DFT results

Calculations on amorphous W70Si20P10 with r2SCAN (remark: a learned potential made the glass; this method failed its lab check) yield a thermal conductivity at room temperature of 4.71 W/(m·K), a k_e (T = 300 K) of 4.21 W/(m·K) and a phonon contribution to the thermal conductivity at room temperature of 0.49 W/(m·K).

With r2SCAN, we obtain for TiNiCuZn in F-43m, cubic an E_form of -0.3 eV/atom.

With r2SCAN+rVV10 with HSE06 band edges, we obtain for a S vacancy defect in InAsS₄ in I-4, tetragonal a number of unpaired electrons per defect of charge +2 of 0.00, a number of unpaired electrons per defect of charge +1 of 1, a number of unpaired electrons per defect of charge 0 of 0.00, a number of unpaired electrons per defect of charge -1 of 1 and a number of unpaired electrons per defect of charge -2 of 0.00.

With PBEsol, we obtain for Ni₆SbAs in Cmmm, orthorhombic a min. optical phonon freq. at Γ (imag. as negative) of -64.68 cm⁻¹.

With r2SCAN+rVV10, we obtain for Sn₂P₂Se₆ in P2₁/c, monoclinic a highest lattice vibrational frequency of 477 cm⁻¹, a mean phonon frequency of 165 cm⁻¹, a T_D derived from the average phonon frequency of 317 K, a widest gap in the phonon density of states of 122 cm⁻¹, an energy of zero-point lattice vibrations of 30.8 meV per atom and a specific heat at constant volume at 298 K of 0.298 kJ/(kg K).

With r2SCAN, we obtain for Mg₃MnH₇(10-10) in P6₃/mmc, hexagonal (top layer Mg₂H₃, then 4 H, from the bulk band edges) a valence band maximum below the vacuum level of 3.6 eV.

With HSE06 + spin-orbit coupling, we obtain for conduction-band electrons in SrMg₂WN₄ in Pmn2₁, orthorhombic a Seebeck coefficient at 900 K and a carrier concentration of 1e+18 cm⁻³ of -619 μV K⁻¹, a Seebeck coefficient at 900 K and a carrier concentration of 1e+19 cm⁻³ of -421 μV K⁻¹, a Seebeck coefficient at 900 K and a carrier concentration of 1e+20 cm⁻³ of -228 μV K⁻¹ and a Seebeck coefficient at 900 K and a carrier concentration of 1e+21 cm⁻³ of -74 μV K⁻¹.

With r2SCAN, we obtain for CaLaCu₂As₂ in P-3m1, trigonal (on the lattice of CaLaPd2As2) a min. optical phonon freq. at Γ (imag. as negative) of 83.40 cm⁻¹.

With r2SCAN, we obtain for MnRh₄AuGa₂ in P4/mmm, tetragonal a number of electrons in occupied 4s states per Ga atom of 1.2, an occupied Ga 4s band centre relative to E_F of -7.04 eV, a number of electrons in occupied 4p states per Ga atom of 2.2 and an occupied Ga 4p band centre relative to E_F of -3.82 eV.

Calculations on Ca2Ir3Ge in R-3m with r2SCAN yield a reflectance (λ = 450 nm) of 60 %, a reflectance (λ = 550 nm) of 69 %, a reflectance (λ = 633 nm) of 68 % and a reflectance (λ = 650 nm) of 68 %.

With r2SCAN, we obtain for Ag₅Pd₂F₁₂ in P-1, triclinic a maximum spin moment within an atomic sphere of 0.64 Bohr magnetons.

With r2SCAN, we obtain for CeCoIn5 in P4/mmm an Im ε_inter at ħω = 0.5 eV of 60, an Im ε_inter at ħω = 0.75 eV of 43, an Im ε_inter at ħω = 1 eV of 42, an Im ε_inter at ħω = 1.25 eV of 38, an Im ε_inter at ħω = 1.5 eV of 34 and an Im ε_inter at ħω = 2 eV of 28.

Calculations on Ba₃Au₄Ga₄ in Immm, orthorhombic with r2SCAN yield a volume of 26 A^3/atom.

Calculations on C7H8ClNO in P21/c with r2SCAN+rVV10 yield a theoretical band gap of 2.5 eV.

With r2SCAN, we obtain for ScCo3Al2 in P-3m1 a density ρ of 6.07 g/cm3, an energy relative to competing phases of 21 meV per atom, an E_coh of 4.67 eV/atom and a D(E_F) of 0.35 per eV per atom.

Calculations on the dilute limit of Al doping in kagome FeSn with r2SCAN (remark: it replaces Sn; with a chemical potential of 0.0 eV for the replaced atom) yield a dissolution energy from the elemental solute of -0.49 eV.

With r2SCAN + spin-orbit coupling, we obtain for p-type conduction in CsTeF₅ in Pnma, orthorhombic (remark: The holes are so heavy that they may hop rather than move in bands, which the calculation assumes) a peak τ-scaled power factor σS²/τ at room temperature of 5.0 ×10¹⁰ W/(m K² s), a peak τ-scaled power factor σS²/τ at 600 K of 6.7 ×10¹⁰ W/(m K² s) and a peak τ-scaled power factor σS²/τ at 900 K of 7.6 ×10¹⁰ W/(m K² s).

Calculations on NaLi₃Pb₂O₆ in C2/m, monoclinic with r2SCAN yield a theoretical smallest direct gap including spin–orbit coupling (SOC) of 2.13 eV.

Calculations on Ba₄AsTe₂Cl in P2/m, monoclinic with r2SCAN+rVV10 shifted to the HSE06 gap yield a theoretical offset of the absorption onset above the band gap of 0.09 eV, a direct-transition absorption onset at α = 10 × 10⁴ cm⁻¹ of 2.38 eV, a 589 nm absorption coefficient due to k-conserving transitions of 7.5 per μm and an ideal solar cell efficiency η (thickness L = 0.5 μm, direct absorption) of 29.5 %.

With PBEsol, we obtain for MgIn₂P₂ in R-3m, rhombohedral a min. optical phonon freq. at Γ (imag. as negative) of 63.10 cm⁻¹.

Calculations on Lu2Sn in P63/mmc with SevenNet-0 (machine-learned potential) yield a stiffness matrix element C11 of 59.26 GPa, a stiffness matrix element C12 of 83.62 GPa, a stiffness matrix element C13 of 50.73 GPa, a stiffness matrix element C33 of 81.21 GPa and a stiffness matrix element C44 of 8.04 GPa.

With r2SCAN, we obtain for YScAgAu in F-43m, cubic an average QTAIM charge of Y of 1.70 e, an average QTAIM charge of Sc of 1.57 e, an average QTAIM charge of Ag of -1.29 e and an average QTAIM charge of Au of -1.98 e.

Calculations on F on S's site in Er2HfS5 in Pnma (site 8d at 0.1 0.04 0.66, in the growth that favours it most) with r2SCAN with HSE06 band edges yield a defect formation enthalpy with the Fermi energy at midgap of 0.15 eV.

Calculations on pyrite-type PtBi₂ in Pa-3, cubic with HSE06 + spin-orbit coupling yield a Seebeck coefficient α at room temperature without doping of 7 μV K⁻¹, a Seebeck coefficient α at 600 K without doping of 13 μV K⁻¹ and a Seebeck coefficient α at 900 K without doping of 9 μV K⁻¹.